At the r2SCAN level, K2Cd(N3)4 (space group C2/m) shows a Fröhlich coupling constant α for holes of 8.17 and an average LO phonon energy of 29 meV.

At the r2SCAN level, NASICON-type SrTi₄(PO₄)₆ shows a Fröhlich coupling constant α for holes of 12.8 and an average LO phonon energy of 75 meV.

At the r2SCAN+rVV10 and r2SCAN level, C5H9ErN2O8 (space group C2221) shows a Fröhlich coupling constant α for holes of 10.0 and an average LO phonon energy of 45 meV.

At the r2SCAN level, monoclinic Ba₂Ta₆O₁₅(SeO₃)₂ (space group C2/m) shows a Fröhlich coupling constant α for holes of 5.41 and an average LO phonon energy of 73 meV.

According to r2SCAN, rhombohedral DyZnPO (space group R3̄m) has a Fröhlich coupling constant α for holes of 0.940, a hole polaron binding energy of 47 meV, a hole effective mass including the polaron correction of 0.54 m_e and an average LO phonon energy of 48 meV.

At the r2SCAN level, orthorhombic YCuO₃ (space group Pbcm) shows a Fröhlich coupling constant α for holes of 1.60, a hole polaron binding energy of 85 meV, a hole effective mass including the polaron correction of 1.7 m_e and an average LO phonon energy of 52 meV.

At the r2SCAN+rVV10 and r2SCAN level, orthorhombic Re₂O₅(SO₄)₂ (space group Pba2) shows a Fröhlich coupling constant α for holes of 8.84 and an average LO phonon energy of 59 meV.

At the r2SCAN level, Li2WO4 (space group R-3) shows a Fröhlich coupling constant α for holes of 7.54 and an average LO phonon energy of 77 meV.

According to r2SCAN+rVV10 and r2SCAN, tetragonal Al₂GeTe (space group I4̄2d) has a Fröhlich coupling constant α for holes of 0.242, a hole polaron binding energy of 8.9 meV and an average LO phonon energy of 37 meV.

According to r2SCAN, rhombohedral CaBiO₃ (space group R3) has a Fröhlich coupling constant α for holes of 6.90 and an average LO phonon energy of 56 meV.